Calculated properties

Compound; Space group; Method; Result
PdCoO2 delafossite; -; GGA-PBE; volume of the unit cell (hexagonal axes, 12 atoms) 127.7 Å³
B1 lead monoselenide; -; GGA-PBEsol; volume of the conventional unit cell (Z = 4) 227.2 Å³
Cs2PbHgBr6; P4/mmm; GGA-PBEsol; "cell volume V 373.0 Å³; number of formula units Z 1"
Ba2ZnGa3Sn4; P-4m2; r2SCAN meta-GGA; "unit-cell volume 268.9 Å³; number of formula units Z 1"
HgZn2S3; Imm2; Stillinger-Weber (force field); "unit cell volume 257.1 Å³; number of atoms in the cell 12"
Co4SiGe; P-6m2; r2SCAN meta-GGA; "unit cell volume 64.51 Å³; number of formula units Z 1; volume per atom 10.75 Å³"
cristobalite-type boron orthophosphate; -; MACE-MPA-0 (machine-learned potential); conventional cell volume (Z = 2) 132.8 Å³
HfNbC2; Fmmm; PET-OMat-S (machine-learned potential); unit cell volume (64 atoms) 763.4 Å³
Ga2TeSe; P-3m1; DFT-LDA; "volume of the unit cell 209.3 Å³; number of atoms in the cell 8"
K2CuNbS4; Fddd; DFT-LDA; "unit cell volume (Z = 8) 1521 Å³; volume per atom 23.77 Å³"
SrPbCu2O2S2; P3m1; rVV10; "unit-cell volume 150.9 Å³; number of formula units Z 1"
FeRh3; Cmmm; r2SCAN meta-GGA; cell volume (Z = 2) 107.7 Å³
Cs2Pb2IBr5; Cm; PET-OMAD-S (machine-learned potential); cell volume V (20 atoms) 769.7 Å³
Fr2Tl2I3Br; Pm; PET-MAD-S 1.6 (machine-learned potential); unit cell volume (8 atoms) 395.9 Å³
Ag3TaSe4; P-43m; r2SCAN+rVV10; "unit cell volume 232.8 Å³; number of atoms in the cell 8"
Al3GaPAsSb2; Amm2; PET-OMAD-S (machine-learned potential); "cell volume 401.1 Å³; number of formula units Z 2"